DFT results

Within PET-MAD-S 1.6 (machine-learned potential), the Ta-Pd compound TaPd2 (No. 12) is found to have a cell volume V (Z = 2) of 92.97 Å³.